Simulation summary

Formula; Space group; Theory; Remark; Result
URhSn5; P4/mmm; DFT-PBEsol; another spin order may be lower; magnetic moment per formula unit 2.34 μB
MoFe3; Cmcm; DFT (LDA); another spin order may be lower; net moment 5.18 μB per formula unit
Mo1 S8 V2 W1; P-6m2, No. 187; DFT-HSE06; another spin order may be lower; total magnetic moment 2.00 μB per formula unit
Hf2ZrN4; Fd-3m; DFT-r2SCAN; -; magnetic moment per formula unit 0.00 μB
Cu2 Pt4 Rh3; P-3m1, No. 164; DFT-PBEsol; -; total spin moment 0.00 μB per formula unit
C4H2S4; P1, No. 1; HSE06+D3; -; total magnetic moment 0.00 μB per formula unit
Co2 Hf2 In1 Ir2 Zn1; P-4m2, No. 115; DFT-PBEsol; other calculations of this phase find no net moment; net moment per formula unit 1.09 μB
Fe1 Mn2 Sn1; F-43m, No. 216; DFT-PBEsol; "doubtful; another spin order may be lower"; total magnetic moment 2.02 μB/formula unit